First-principles data

## F-43m GaAs(110) on F-43m CuBr(110)
r2SCAN+rVV10 results
ideal work of separation: 0.910 J/m^2
minimum interfacial distance: 2.29 Å
interfacial dipole energy: -0.143 eV

## Cu3Au-type NbIr3(100) on B1 cadmium oxide (100)
r2SCAN+rVV10 results
remark: this method failed a lab check: work of separation
ideal work of separation: 2.40 J/m^2

## rhombohedral molybdenum diboride (01-12) on hexagonal dysprosium(0001)
r2SCAN+rVV10 results
ideal work of separation: 3.83 J/m^2
minimum interfacial distance: 2.46 Å
ΔΦ (MoB2 relative to Dy): 0.92 eV

## R-3m CuGaO2(11-20) on Pnma TcP3(100)
r2SCAN+rVV10 results
ideal work of separation: 1.46 J/m^2
minimum interfacial distance: 2.21 Å
interfacial dipole energy: -0.150 eV

## H-phase Ti2AlN(0001) on hexagonal tantalum diboride (10-11)
r2SCAN+rVV10 results
ideal work of separation: 4.89 J/m^2
minimum interfacial distance: 2.24 Å
ΔΦ (Ti2AlN relative to TaB2): 0.363 eV

## rhombohedral Ti5Al2C3(0001) on hexagonal YCu5(10-10)
r2SCAN+rVV10 results
ideal work of separation: 3.55 J/m^2
minimum interfacial distance: 2.29 Å
ΔΦ (Ti5Al2C3 relative to YCu5): 0.47 eV

## rhombohedral Bi2GeTe4(0001) on monoclinic PbTi3O7(001)
r2SCAN+rVV10 results
ideal work of separation: 0.31 J/m^2
minimum interfacial distance: 3.19 Å
interfacial dipole energy: -0.20 eV

## C2/m TaAs2(10-1) on R-3m Ba3P2O8(01-15)
r2SCAN+rVV10 results
remark: this method failed a lab check: work of separation
ideal work of separation: 0.473 J/m^2

## rhombohedral antimony telluride (0001) on tetragonal Si3Ge(112) [diamond structure (110)]
r2SCAN+rVV10 results
ideal work of separation: 0.738 J/m^2
minimum interfacial distance: 2.59 Å
interfacial dipole energy: -0.141 eV

## D88 pentatitanium trisilicide (10-10) on tetragonal CoPt(100)
r2SCAN+rVV10 results
ideal work of separation: 5.51 J/m^2
minimum interfacial distance: 2.33 Å
ΔΦ (Ti5Si3 relative to CoPt): -0.71 eV

## D8m pentavanadium trisilicide (100) on hexagonal tungsten mononitride (10-10)
r2SCAN+rVV10 results
ideal work of separation: 4.14 J/m^2
minimum interfacial distance: 1.96 Å
ΔΦ (V5Si3 relative to WN): -1.24 eV

## bcc chromium(100) on orthorhombic Hf3AlN(021)
r2SCAN+rVV10 results
ideal work of separation: 3.52 J/m^2
minimum interfacial distance: 2.48 Å
ΔΦ (Cr relative to Hf3AlN): -0.440 eV

## body-centered cubic niobium(110) on rhombohedral lanthanum aluminate (10-14)
r2SCAN+rVV10 results
remark: this method failed a lab check: work of separation
ideal work of separation: 1.98 J/m^2

## rhombohedral Sb2Te2Se(0001) on orthorhombic strontium metavanadate (100)
r2SCAN+rVV10 results
ideal work of separation: 0.163 J/m^2
minimum interfacial distance: 2.88 Å
interfacial dipole energy: -1.42 eV

## Fm-3m Cu(110) on Pnma P2O5(100)
r2SCAN+rVV10 results
remark: this method failed a lab check: work of separation
ideal work of separation: 0.253 J/m^2

## α-Al(111) on wurtzite-stannite Cu2HgSiS4(010)
r2SCAN+rVV10 results
remark: this method failed a lab check: work of separation
ideal work of separation: 0.666 J/m^2

## scandium trialuminide (111)/Ti-terminated Ti2AlC(0001)
r2SCAN+rVV10 results
ideal work of separation: 3.67 J/m^2
work of adhesion W_ad (at most 2γ_metal): 3.00 J/m^2
contact angle: 0 deg
interface spacing: 2.46 Å

## B3 beryllium telluride (110) on tetragonal cadmium silicon arsenide (110)
r2SCAN+rVV10 results
work of separation W_sep: 1.24 J/m^2
minimum distance across the interface: 2.19 Å
dipole at the interface: 0.00 eV

## tetragonal BaCu2O2(001) on cubic gallium arsenide (100)
r2SCAN+rVV10 results
ideal work of separation: 1.73 J/m^2
minimum interfacial distance: 1.79 Å
interfacial dipole energy: -1.75 eV

## trigonal titanium ditelluride (0001) on B1 lithium fluoride (100)
r2SCAN+rVV10 results
remark: this method failed a lab check: work of separation
ideal work of separation: 0.225 J/m^2

## hexagonal molybdenum mononitride (10-10) on orthorhombic chrome carbide (001)
r2SCAN+rVV10 results
ideal work of separation: 6.02 J/m^2
minimum interfacial distance: 2.02 Å
ΔΦ (MoN relative to Cr3C2): 0.08 eV

## P63/mmc V2AlC(0001) on P63/m Si3N4(10-10), fit 2
r2SCAN+rVV10 results
remark: this method failed a lab check: work of separation
ideal work of separation: 4.05 J/m^2

## Nowotny–Juza lithium zinc phosphide (110) on tetragonal germanium dioxide (110)
r2SCAN+rVV10 results
ideal work of separation: 0.663 J/m^2
minimum interfacial distance: 1.96 Å
interfacial dipole energy: -2.24 eV

## tetragonal titanium trialuminide (001) on hexagonal titanium diboride (10-12)
r2SCAN+rVV10 results
ideal work of separation: 4.01 J/m^2
minimum interfacial distance: 2.16 Å
ΔΦ (TiAl3 relative to TiB2): -0.81 eV